| formula | space group | method | result |
|---|---|---|---|
| orthorhombic GaSe2Y3 | No. 71 | DFT-r2SCAN | unit cell volume (Z = 2) 295.9 Å³; volume per atom 24.66 Å³ |
| SrAg2Sn3 | P6/mmm | DFT-PBEsol | unit cell volume (6 atoms) 153.7 Å³ |
| Ta3AlC | Pm-3m | revPBE | unit cell volume (5 atoms) 79.62 Å³; volume per atom 15.92 Å³ |
| orthorhombic Al2As2In3P3 | No. 44 | DFT-r2SCAN | unit cell volume (20 atoms) 490.3 Å³ |